DFT results

At the r2SCAN+rVV10 level, tetradymite-type Bi2Te2Se (space group R-3m) shows a thermal expansion coefficient along the a axis at room temperature of 13.4 ppm/K, an α$_b$ (300 K) of 13.4 ppm/K and an α$_c$(300 K) of 13.1 ppm/K. At the PET-OMat-S (machine-learned potential) level, Ta3Ru3Pd2 (space group Pmmm) (-2.25% biaxial strain in the (100) plane, other dimensions held) shows a strain energy of 26.94 meV per atom and a mean in-plane normal stress in the tension-positive convention of -12.91 GPa. According to r2SCAN+rVV10, S$_4$TaTi (space group C2/m, no. 12) has a titanium 3d density of states at the Fermi energy per eV per titanium atom of 0.83, a tantalum 5d density of states at the Fermi energy per eV per tantalum atom of 0.77 and a sulfur 3p density of states at the Fermi energy per eV per sulfur atom of 0.13. At the r2SCAN+rVV10 level, BeO (10$\bar{1}$0) (P6$_3$mc) covered by TaBO$_4$ (110) (I4$_1$/amd) shows a separation work of 0.565 J/m2, a minimum atom–atom distance between film and substrate of 1.87 angstrom and a dipole potential step across the interface of -1.47 eV. According to PET-OMat-S (machine-learned potential), CdMg$_2$Se$_2$Te$_4$Zn$_3$ (space group C2, no. 5) has a volume per atom of 29.9 Å^3/atom. According to r2SCAN, the 119Sn nuclear gamma resonance (NGR) spectrum of Ca$_3$Ni$_2$Sn$_4$ (space group C2/m, no. 12) has a ⟨δ⟩ relative to CaSnO$_3$ or SnO$_2$ of 1.97 mm/s. At the HSE06 level, the (001) O$_{24}$P$_6$V$_4$Zn$_3$ surface (space group P$\bar{1}$, no. 2) (top layer O, then V, O and P, from the bulk band edges) shows an E$_{vac}$ − E$_{VBM}$ of 6.84 eV. According to r2SCAN+rVV10, AsBa$_2$O$_6$Ta (space group Fm$\bar{3}$m, no. 225) has a ΔH$_f$ of -2.75 eV per atom.